TiHg [#129] by PBE -> formation energy -0.03 eV per atom
CrFeSeTe [#156] by PBEsol -> formation energy -0.06 eV per atom
Sc2Se2S [R-3m] by r2SCAN+rVV10 -> formation energy -1.98 eV per atom
IrPtSnSb [P3m1] by r²SCAN -> formation energy -0.40 eV per atom
Ba5CdSn3 [#193] by r²SCAN -> formation energy -0.61 eV per atom
GdPtSi [#62] by PBE -> formation energy -1.15 eV per atom
lithium zinc orthosilicate (Li2ZnSiO4) [#121] by r²SCAN -> formation energy -2.48 eV per atom
CaAlB3O7 [Cmme] by r²SCAN -> formation energy -2.96 eV per atom
Ga2AlNAs2 [#119] by SCAN (remark: doubtful: it includes the strain energy of another functional's geometry) -> formation energy -0.26 eV per atom
LaRhP [P-6m2] by PBEsol -> formation energy -1.25 eV per atom
CoTeO4 [#109] by r2SCAN+U+rVV10 -> formation energy -1.22 eV per atom
Rb2Te2 [#71] by r2SCAN+rVV10 -> formation energy -0.97 eV per atom
K4La7Cl25 [#6] by r²SCAN -> formation energy -2.67 eV per atom
V2FeB4 [#71], no spin by PBE -> formation energy -0.50 eV per atom
h-lithium manganese borate by PBE -> formation energy -2.03 eV per atom
CsRh2Sb2 [#139] by r2SCAN+rVV10 -> formation energy -0.57 eV per atom